Simulation summary

formula & space group & method & states at the Fermi level [per eV per atom] \\
\hline
InLa2Si2 & P4/mbm, #127 & r2SCAN & 0.45 \\
Sc5ZrRu4 & P4/mmm & r2SCAN & 0.68 \\
In2Pd3Ti & P4/mmm, #123 & r2SCAN & 0.30 \\
PtPd2Mg5 & Pbam, #55 & r2SCAN & 0.28 \\
PtLa4TeSe2 & P2/m, #10 & r2SCAN+rVV10 & 0.63 \\
MoW2NbS8 & Pmm2, #25 & r2SCAN+rVV10 & 0.21 \\
CuIrRh6 & P4/mmm, #123 & r2SCAN & 1.27 \\
Ni4Mg4Y3 & Immm, #71 & r2SCAN & 0.64 \\
PdFe2Ba3O9 & P-3m1, #164 & r2SCAN+U & 0.60 \\
ZrMg7 & I4/mmm, #139 & r2SCAN & 0.45 \\
SnY & Cmcm, #63 & r2SCAN & 0.53 \\
InHf2P & R3m, #160 & r2SCAN & 0.41 \\
Ga3In2Pd & P6_3/mmc, #194 & r2SCAN & 0.32 \\
Rh2FeV & I4/mmm, #139 & r2SCAN & 0.82 \\
Al4RuSc5 & P4/mmm, #123 & r2SCAN & 0.38 \\
La4Ni2Zn3 & P2/m & r2SCAN & 0.72 \\
Zn11FeSc & C2/m, #12 & r2SCAN & 0.32 \\
Hf4CO & I4_1md, #109 & r2SCAN & 0.29 \\
Zn4Cu3Y2 & Fmmm, #69 & r2SCAN & 0.35 \\
Sn8Mg8La5 & C2/m, #12 & r2SCAN & 0.32 \\
Sn3Pt4Ba2As & P-4m2, #115 & r2SCAN & 0.50 \\
V2BaAs2 & I4/mmm, #139 & r2SCAN & 0.42 \\
Sb4PTe7 & P-3m1 & r2SCAN+rVV10 & 0.34 \\
Pt5FeV4 & P4/mmm, #123 & r2SCAN & 0.56 \\
InAuPtTe3 & Cmcm, #63 & r2SCAN+rVV10 & 0.33 \\
RuNi3Sc2 & R-3m, #166 & r2SCAN & 0.87 \\
Ta2Eu3N6 & I4/mmm, #139 & r2SCAN & 0.71 \\
NiGa2 & I4/mmm & r2SCAN & 0.36 \\
ordered Mg0.8Zn0.2Au & P4/mmm, #123 & r2SCAN & 0.26 \\
Zn2Ag3Cu3 & Amm2, #38 & r2SCAN & 0.25 \\
Sr2MgZn4Sn3 & P-4m2 & r2SCAN & 0.29 \\
Al3VTi2 & Cmmm, #65 & r2SCAN & 0.47 \\